Computed values

Compound  Symmetry  System  Theory  Remark  Surface energy [J/m2]
ordered In<sub>0.5</sub>Ga<sub>0.5</sub>Se  R3m  (10-17) surface  r2SCAN+rVV10  may be polar  0.55